First-principles data

tetragonal LaSb (lanthanum antimonide) in P4/mmm, #123 was studied in DFT-r2SCAN, where its c11 equals 119.4 GPa, its c12 equals 26.21 GPa, its c13 equals 35.45 GPa, its c33 equals 94.43 GPa and its c44 equals -2.17 GPa.
paraelectric SbSI in Pnma was studied in r2SCANh (remark: from a calculation that gave no moduli), where its c11 equals 20.0 GPa, its c12 equals 5.9 GPa, its c13 equals 5.8 GPa, its c33 equals 20.3 GPa, its c44 equals 12.8 GPa and its c66 equals -1.5 GPa.
Within SevenNet-0 (machine-learned potential), tetragonal ZrPd2Ag intermetallic in P4/mmm, #123 is found to have a c11 of 132.5 GPa, a c12 of 135.2 GPa, a c13 of 89.53 GPa, a c33 of 163.8 GPa and a c44 of 26.61 GPa.
Within PET-OMat-S (machine-learned potential), hexagonal FeSn8 intermetallic in P-62m, #189 is found to have a c11 of 39.92 GPa, a c12 of 69.96 GPa, a c13 of 41.59 GPa, a c33 of 66.58 GPa and a c44 of 17.14 GPa.